DFT results

P4/nmm CuMnAs(001) on P63mc BeO(10-10) by r2SCAN+rVV10 -> shortest interfacial contact distance 2.08 angstrom, dipole-induced potential shift at the interface 1.26 eV
B8N3P4As [Pmm2, #25] by CAM-B3LYP -> calculated largest spacing between adjacent energy levels near the Fermi level 4.337 eV, calculated E_gap (HOMO-LUMO) 4.337 eV